DFT results

formula & symmetry & theory & electronic permittivity & refractive index & birefringence & reflectance below the gap & electronic polarisability [Å³ per formula unit] \\
\hline
potassium tetrathioantimonate & I-43m, no. 217 & HSE06 & 3.68 & 1.92 & 0.000 & 0.099 & 25.3 \\